Calculated properties

AlCrSnO6 in P42nm (at 600 K) was studied in r²SCAN+U, where its lattice thermal conductivity (a) equals 4.7 W/(m K), its lattice thermal conductivity (b) equals 4.7 W/(m K) and its lattice thermal conductivity (c) equals 5.1 W/(m K).
Within r²SCAN+rVV10, SrAgBr6 in P-1 is found to have a formation energy of -0.97 eV per atom.
Within r²SCAN with hybrid band edges, a GaN channel with a Ga0.6Hf0.4O1.24N0.31 dielectric (remark: a learned potential made the glass) is found to have a hole barrier of 0.546 eV.
LaMg2 in P63/mmc was studied in r2SCAN, where its permittivity at 633 nm (ε1) equals -13 and its permittivity at 633 nm (ε2) equals 18.
Nb2BAs in P63/mmc was studied in r2SCAN, where its mean Bader charge (Nb) equals 1.35 e, its mean Bader charge (B) equals -1.60 e and its mean Bader charge (As) equals -1.09 e.
Within r²SCAN+rVV10, the (100) surface of CaMnSb2 in P4/nmm (ending in CaMnSb2 over CaMnSb2) is found to have a surface energy of 0.89 J/m².
Within r²SCAN+U shifted to the HSE06 gap, CsNiRhF6 in P312 is found to have an onset of direct absorption at 1 per μm of 4.66 eV, a calculated onset above band gap of 0.05 eV, an onset of direct absorption at 10 per μm of 6.39 eV, a direct absorption at 589 nm of 0.00 per μm and an efficiency of an ideal solar cell 0.5 μm thick by direct absorption of 0.0 %.
Within r2SCAN, YAlO3 perovskite is found to have a formation energy of -3.64 eV per atom. In experiments on it, the formation enthalpy is -1813.4 kJ/mol (perovskite, 298 K).